DFT results

compound	symmetry	system	theory	remark	surface energy γ [J/m2]	experiment
BeSnP2	I-42d	(110) surface, 5.7 Å film	PBEsol	-	1.04	-
TlScTe2	R-3m	(10-14) surface	r2SCAN+rVV10	-	0.40	-
C54 TiGe2(010) surface	-	10.7 Å thick film	r2SCAN	-	1.33	-
TiO2	Pnma	(010) surface, 3.8 Å film	PBE	-	0.30	TiO2 (rutile, P42/mnm): mean surface energy = 2.2 J/m² (anhydrous surface)
fluorite-type PtIn2(110) surface	-	9.0 Å thick film	PET-OMAD-S (machine-learned potential)	-	0.96	-
D023-ZrGa3(100) surface	-	6.0 Å thick film	WC	doubtful: it includes the strain energy of another functional's geometry	1.49	-
CdIBr(10-13) surface	P-3m1, trigonal	-	r2SCAN+rVV10	-	0.22	-
La3Al(111) surface	Pm-3m, cubic	-	r2SCAN	-	0.79	-